DFT results

HgRe2O8 (space group P-3m1) by rev-vdW-DF2 → unit-cell volume (11 atoms) 176.4 Å³
Sc-Au compound Sc3Au5 (space group P4/mmm) by PET-OMat-S (machine-learned potential) → cell volume (8 atoms) 152.0 Å³
half-Heusler BiNiY (space group F-43m) by DFT-LDA → volume of the conventional unit cell 251.9 Å³, number of atoms in the cell 12
CuZnS2 (space group P3m1) by DFT (PBE) → unit cell volume 77.64 Å³, number of atoms in the cell 4
Cr-Ru-Zn-Cd compound CrRu2ZnCd (space group Pmmn) by PET-OMat-S (machine-learned potential) → unit cell volume (20 atoms) 304.7 Å³
RbNaSnF6 (space group Pbcn) by r²SCAN+rVV10 → unit cell volume 1122 Å³, number of formula units Z 8
Sr-La-Ir compound SrLaIr (space group Cmcm) by HSEsol → unit-cell volume (12 atoms) 385.6 Å³
GaAlN2 (gallium aluminum nitride) (space group P3m1) by PET-OMat-S (machine-learned potential) → cell volume V 44.74 Å³, number of atoms in the cell 4, volume per atom 11.18 Å³
Zr-Ni compound Zr5Ni3 (space group P4/mmm) by EAM (force field) → unit cell volume 139.6 Å³, number of atoms in the cell 8
Ni2As (space group Fm-3m) by hybrid DFT (HSE06) → unit cell volume 157.5 Å³, number of formula units Z 4, volume per atom 13.13 Å³
YLaTe2N6 (space group Amm2) by PET-OMAD-S (machine-learned potential) → unit cell volume (Z = 2) 308.6 Å³
BaSrCaS3 (barium strontium calcium sulfide) (space group C2/m) by r²SCAN+D4 → unit-cell volume (24 atoms) 663.1 Å³, volume per atom 27.63 Å³
Li2CrO2 (lithium chromium oxide) (space group Immm) by r²SCAN+U → conventional cell volume (Z = 2) 100.5 Å³
MoCo4 (space group C2/m) by CHGNet 0.3.0 (machine-learned potential) → volume of the unit cell (10 atoms) 114.7 Å³
Tb2SeS2 (space group Pnma) by HSEsol → volume of the unit cell 436.6 Å³, number of formula units Z 4, volume per atom 21.83 Å³
BaYS2 (barium yttrium sulfide) (space group R-3m) by DFT (r2SCAN) → volume of the conventional unit cell (hexagonal axes) 311.2 Å³, number of formula units Z 3
ferroelectric NbLiO3 by B3LYP → volume of the unit cell (hexagonal axes) 324.3 Å³, number of atoms in the cell 30
Ti-Mn-Ir-Sn compound TiMnIrSn (space group F-43m) by DFT-LDA → unit cell volume 227.9 Å³, number of formula units Z 4
ZrHf3S5Se3 (space group Pm) by PET-MAD-S 1.6+D3(BJ) (machine-learned potential) → volume of the conventional unit cell (12 atoms) 282.4 Å³
Co-Cu compound CoCu2 (space group P-62m) by DFT (PBEsol) → conventional cell volume (9 atoms) 100.4 Å³
NdNi2Ge2 (neodymium nickel germanide) (space group I4/mmm) by DFT (r2SCAN) → unit-cell volume (Z = 2) 166.7 Å³
HgAg2GeTe2Se2 (space group C2) by r²SCAN+rVV10 → unit cell volume (16 atoms) 453.3 Å³
Rb2Cs2TeHI (space group Imm2) by DFT (r2SCAN) → volume of the unit cell (14 atoms) 626.3 Å³
LiMnF5 (space group C2/c) by PBE+U → conventional cell volume 385.3 Å³, number of atoms in the cell 28